Computed values

Within r2SCAN meta-GGA, orthorhombic TaCu3Se2S2 (Cmm2, #35) (at T = 300 K) is found to have a frequency ω at which the normalized cumulative κ_L reaches 50% of 38 cm⁻¹ and a frequency ω at which the normalized cumulative κ_L reaches 90% of 67 cm⁻¹.
Within r2SCAN+U, BaTm2NiO5 (Immm) (at 300 K) is found to have a frequency ω at which the normalized cumulative κ_L reaches 50% of 65 cm⁻¹ and a frequency ω at which the normalized cumulative κ_L reaches 90% of 273 cm⁻¹.
MgPtF6 (R-3) (at 300 K) was studied in r2SCAN meta-GGA, where its frequency ω at which the normalized cumulative κ_L reaches 50% equals 59 cm⁻¹ and its frequency ω at which the normalized cumulative κ_L reaches 90% equals 195 cm⁻¹.
Within r2SCAN+U, rhombohedral NiPbSr3O6 (R-3c, #167) (at T = 300 K) is found to have a frequency ω at which the normalized cumulative κ_L reaches 50% of 52 cm⁻¹ and a frequency ω at which the normalized cumulative κ_L reaches 90% of 161 cm⁻¹.